Calculated properties

1. As4 Ni1 Pd3 Ti1 Zr2 (space group Pm, no. 6): r²SCAN energy above hull 19 meV/atom, cohesive energy 4.90 eV/atom, states at Fermi level 0.11 per eV per atom, unenhanced Sommerfeld coefficient 2.9 mJ/(mol K²), density 7.99 g/cm³
2. Ag2 Br8 Cs1 Ru1 (space group P-1, no. 2): r2SCAN+rVV10 energy above hull 68 meV/atom, cohesive energy 2.75 eV/atom, states at Fermi level 0.35 per eV per atom, unenhanced Sommerfeld coefficient 9.7 mJ/(mol K²), density 5.13 g/cm³
3. Cu1 Hf1 Pt2 (space group Pmmn, no. 59): r²SCAN energy above hull 0.0 meV/atom, cohesive energy 6.33 eV/atom, states at Fermi level 0.37 per eV per atom, unenhanced Sommerfeld coefficient 3.44 mJ/(mol K²), density 16.94 g/cm³, formation energy with spin-orbit coupling -0.904 eV/atom
4. Ge1 La3 S2 (space group P-3m1, no. 164): r2SCAN+rVV10 energy above hull 57 meV/atom, cohesive energy 5.78 eV/atom, states at Fermi level 0.40 per eV per atom, unenhanced Sommerfeld coefficient 5.64 mJ/(mol K²), density 5.62 g/cm³
5. Al1 Ca2 Ga3 Ir4 (space group P-4m2, no. 115): r²SCAN energy above hull 35 meV/atom, cohesive energy 5.18 eV/atom, states at Fermi level 0.33 per eV per atom, unenhanced Sommerfeld coefficient 7.7 mJ/(mol K²), density 9.95 g/cm³, formation energy with spin-orbit coupling -0.682 eV/atom
6. Ni1 O4 Rh1 (space group I4_1md, no. 109): r2SCAN+U energy above hull 83 meV/atom, states at Fermi level 0.47 per eV per atom, unenhanced Sommerfeld coefficient 6.72 mJ/(mol K²), density 6.36 g/cm³
7. Bi2 Hg1 (space group C2/c, no. 15): r2SCAN+rVV10 energy above hull 63 meV/atom, cohesive energy 1.88 eV/atom, states at Fermi level 0.38 per eV per atom, unenhanced Sommerfeld coefficient 2.70 mJ/(mol K²), density 10.97 g/cm³, formation energy with spin-orbit coupling 0.065 eV/atom
8. P2 Sc2 Zr1 (space group P4/mbm, no. 127): r²SCAN energy above hull 81 meV/atom, cohesive energy 5.44 eV/atom, states at Fermi level 0.60 per eV per atom, unenhanced Sommerfeld coefficient 7.05 mJ/(mol K²), density 4.44 g/cm³